DFT results

TiVO4 [Pc]; DFT-PBEsol; volume of the conventional unit cell: 120.6 Å³; number of formula units Z: 2
Tl₂AgI₃ [#148]; DFT-PBE; volume of the conventional unit cell (hexagonal axes): 2022 Å³; number of atoms in the cell: 54
K₂Pb₂S₃ [#12]; DFT-HSE06; volume of the conventional unit cell: 467.6 Å³; number of atoms in the cell: 14
Sc₃Ir₂Cd₃ [#189]; DFT-HSE06; volume of the conventional unit cell: 156.3 Å³; number of atoms in the cell: 8
MgGa₂SnO₆ [#164]; PET-OMat-S+D3(BJ) (machine-learned potential); volume of the conventional unit cell (Z = 1): 120.1 Å³; volume per atom: 12.01 Å³
Y₂Ga₁₂Al [#125]; DFT-r2SCAN; volume of the conventional unit cell (Z = 2): 569.4 Å³
Mg₄TaNbN₆ [#8]; DFT-PBEsol; volume of the conventional unit cell: 313.8 Å³; number of formula units Z: 2
NaCl-type InTe; SevenNet-0 (machine-learned potential); volume of the conventional unit cell: 250.7 Å³; number of formula units Z: 4; volume per atom: 31.34 Å³
Hg₃ZnSe₄ [#160]; vdW-DF3-opt1; volume of the conventional unit cell (hexagonal axes, 24 atoms): 661.8 Å³
cubic HgTe [#216]; AM05; volume of the conventional unit cell (Z = 4): 280.1 Å³; volume per atom: 35.02 Å³
Zn₂AsBr [#160]; PBE+D3; volume of the conventional unit cell (hexagonal axes): 307.0 Å³; number of atoms in the cell: 12
Co4PtNi [P-6m2]; DFT-HSE06; volume of the conventional unit cell (6 atoms): 77.14 Å³